Calculations on NbMnCo4 in F-43m with r2SCAN yield an elastic constant (C11) of 248 GPa, an elastic constant (C12) of 157 GPa and an elastic constant (C44) of 107 GPa.
Calculations on cubic copper aluminum chromium sulfide CuAlCr4S8 in F-43m, cubic with r2SCAN shifted to the HSE06 gap yield a refractive index at long wavelengths of 2.89, an electronic permittivity of 8.34, a refractive index at 589 nm of 3.36, an onset of direct absorption at 1 per μm of 2.25 eV, a computed onset above band gap of 0.13 eV and an onset of direct absorption at 10 per μm of 2.58 eV.
Calculations on the In0.5625Al0.4375As0.5P0.5/InxGa1−xP (x = 0.9375) heterojunction, pseudomorphic on InP(110) with HSE06 + SOC yield an electron barrier from the first layer into the second of -0.304 eV, a hole barrier from the first layer into the second of 0.101 eV, a computed first layer's gap of 1.55 eV and a computed second layer's gap of 1.35 eV.
With PBEsol, we obtain for triclinic SrB2ZrS3O3 in P1, triclinic a volume of 16.2 Å³ per atom.
With r2SCAN, we obtain for Hf4GaC2 in Cmcm a states at the Fermi level of 0.41 per eV per atom.
With r2SCAN, we obtain for rhombohedral titanium molybdenum carbide TiMoC2 in R3m, rhombohedral a field gradient Vzz (Ti) of -1.21 ×10²¹ V/m², a field gradient's asymmetry (Ti) of 0.00, a quadrupole coupling size (Ti) of 7.24 MHz, a highest NQR line (Ti) of 1.55 MHz, a field gradient Vzz (Mo) of -7.32 ×10²¹ V/m² and a field gradient's asymmetry (Mo) of 0.00.
With r2SCAN+U, we obtain for monoclinic NaNiSO4F in C2/c, monoclinic a hole mass (along b) of 4.5 m_e, a hole mass (at 8° from the normal to the ab plane) of 4.6 m_e and a hole mass (at 8° from a) of 8.4 m_e.
Calculations on the (100) surface of monoclinic copper iodate in P2_1/m, monoclinic (top layer O, then I and 4 O) with r2SCAN+rVV10 yield a tensile surface stress averaged over directions of 0.5 N/m.
With r2SCAN+D4, we obtain for a neutral nitrogen-site vacancy in trigonal platinum thorium nitride PtTh2N2 in P-3m1, trigonal (under nitrogen-rich conditions) a formation energy of 2.03 eV.
Calculations on rhombohedral intermetallic YNi4ZnGa2 in R-3m, rhombohedral with r2SCAN yield an electrons per atom (filled shells, Y 4d) of 2.1, a band centre from the Fermi level (filled shells, Y 4d) of -2.02 eV, an electrons per atom (filled shells, Ni 3d) of 8.9, a band centre from the Fermi level (filled shells, Ni 3d) of -1.84 eV, an electrons per atom (filled shells, Zn 3d) of 9.9 and a band centre from the Fermi level (filled shells, Zn 3d) of -7.53 eV.
Calculations on a magnesium interstitial in tetragonal magnesium zinc oxide Mg3ZnO4 in P4/mmm, tetragonal (Δμ at the growth limit of lowest defect ΔHf) with r2SCAN with HSE06 band edges (remark: further charges may be stable) yield a formation energy with Fermi level in mid gap of 6.54 eV.
Calculations on ZnPt2O6 in P-31m with r2SCAN yield a states at the Fermi level of 0.32 per eV per atom.
With r2SCAN, we obtain for monoclinic intermetallic Ba8PtAg2Au in P2/m, monoclinic a volume of 49.1 Å³ per atom.
Calculations on Al2SbAs in P-4m2 with ensemble Monte Carlo (on r2SCAN's valleys corrected by HSE06) yield a drift velocity of electrons at 100 kV/cm of 1.03 10⁷ cm/s.
With HSE06, we obtain for monoclinic Al7InAs7P in Cm, monoclinic (-3% biaxial strain parallel to (100)) a computed band gap of 1.67 eV.
With r2SCAN+D3(BJ), we obtain for orthorhombic C2N2S2Se in Pnma, orthorhombic (+2.4% biaxial strain parallel to (001)) a longest distance from C to its first shell of neighbours of 1.163 Å and a strain normal to the (001) plane of -2.274 %.